Calculated properties

compound & symmetry & theory & Ca–neighbour distance averaged over the 6 closest atoms [Å] \\
\hline
BaCa5HfO8 & Immm & DFT-HSE06 & 2.438 \\